Computed values

Task: estimate the r2SCAN meta-GGA result for V4CrRu3 in Pmmm.
Answer: formation energy relative to the convex hull 11 meV atom⁻¹, cohesive energy (E_coh) 5.43 eV per atom, DOS at the Fermi level 0.80 per eV per atom, γ_bare 15.12 mJ/(mol K²) and theoretical density 8.79 g/cm^3

Q: What does r2SCAN meta-GGA give for La2ZrIr4Ga3 in P-4m2?
A: The formation energy relative to the convex hull is 9 meV atom⁻¹, the cohesive energy (E_coh) is 5.91 eV per atom, the DOS at the Fermi level is 0.52 per eV per atom, the γ_bare is 12.2 mJ/(mol K²), the theoretical density is 11.33 g/cm^3 and the formation energy with SOC is -0.841 eV per atom.

Task: estimate the PET-MAD, harmonic, on a structure that the potential relaxed and DFT didn't result for Zr2OSe3 in R-3m (element: O).
Answer: upper edge divided by lower edge of the lowest-frequency gap in the phonon spectrum computed with a machine-learning force field (1 without a gap) 1.03, zero-point vibrational energy (ZPVE) from a machine-learning interatomic potential 35.7 meV atom⁻¹, S_vib (298 K, MLIP) 193.2 J/(mol K), average vibrational frequency of O from a machine-learning potential 393 cm-1 and mean force constant of O from a machine-learned potential 158 N/m

Q: What does r2SCAN meta-GGA give for Sr4Zn3Si5 in P-6m2?
A: The formation energy relative to the convex hull is 39 meV atom⁻¹, the cohesive energy (E_coh) is 3.39 eV per atom, the DOS at the Fermi level is 0.30 per eV per atom, the γ_bare is 8.4 mJ/(mol K²) and the theoretical density is 4.02 g/cm^3.